Computed values

Task: estimate the r2SCAN+rVV10 result for hafnium titanium oxide glass (Ti/(Hf+Ti) = 0.2) (remark: a learned potential made the glass).
Answer: harmonic heat capacity (100 K) 0.126 J/(g K), harmonic heat capacity (150 K) 0.189 J/(g K), harmonic heat capacity (200 K) 0.240 J/(g K), harmonic heat capacity (250 K) 0.278 J/(g K), harmonic heat capacity (300 K) 0.305 J/(g K) and harmonic heat capacity (400 K) 0.341 J/(g K)

Q: What does r2SCAN+rVV10 give for amorphous Ta27Te73 oxide (remark: a learned potential made the glass)?
A: The harmonic heat capacity (500 K) is 0.398 J/(g K) and the harmonic heat capacity (600 K) is 0.411 J/(g K).

Task: estimate the r2SCAN+rVV10 result for Al0.7B0.25Zr0.05Ox glass (remark: a learned potential made the glass).
Answer: harmonic heat capacity (500 K) 0.998 J/(g K) and harmonic heat capacity (600 K) 1.06 J/(g K)

Task: estimate the r2SCAN+rVV10 result for amorphous As23Te41Se36 (remark: a learned potential made the glass).
Answer: harmonic heat capacity (100 K) 0.197 J/(g K), harmonic heat capacity (150 K) 0.224 J/(g K), harmonic heat capacity (200 K) 0.236 J/(g K), harmonic heat capacity (250 K) 0.242 J/(g K), harmonic heat capacity (300 K) 0.246 J/(g K) and harmonic heat capacity (400 K) 0.249 J/(g K)